{"compound": "MgSc₄Se₅", "space_group": "I4/m", "method": "r²SCAN", "elastic stiffness constant C16 [GPa]": 15.3}
{"compound": "Cs₂LiGaF₆", "space_group": "P3̄m1", "method": "r²SCAN", "elastic stiffness constant C11 [GPa]": 48.8, "elastic stiffness constant C12 [GPa]": 22.0, "elastic stiffness constant C13 [GPa]": 9.6, "elastic stiffness constant C33 [GPa]": 83.5, "elastic stiffness constant C44 [GPa]": 7.6, "elastic stiffness constant C14 [GPa]": 1.8}
{"compound": "Ba₂YFeO₆", "space_group": "Fm3̄m", "method": "r2SCAN+U", "elastic stiffness constant C11 [GPa]": 270, "elastic stiffness constant C12 [GPa]": 78.1, "elastic stiffness constant C44 [GPa]": 77.5}
{"compound": "SrCu₂F₈", "space_group": "C2/m", "method": "r2SCAN+rVV10", "elastic stiffness constant C46 [GPa]": 2.7}